[r2SCAN+D3(BJ)] B₂O₆U (space group C2/c), 2D form, layer count 1: energy of cleavage = 0.37 J/m^2